DFT results

Tl₄TeCl₂ (I4̄2d) by r²SCAN+rVV10 shifted to the HSE06 gap → calculated absorption onset energy minus bandgap 0.31 eV, lowest photon energy with direct absorption coefficient α_dir ≥ 10 μm⁻¹ 2.61 eV, direct optical absorption coefficient α at λ = 589 nm 3.5 per μm, theoretical maximum power conversion efficiency of a 0.5 μm thick solar cell from direct absorption 21.7 %